Computed values

Crystal	Space group	Functional	Unit cell volume (8 atoms) [Å³]	Volume per atom [Å³]
cadmium oxide	P4₂/mnm, no. 136	DFT-r2SCAN	135.8	16.98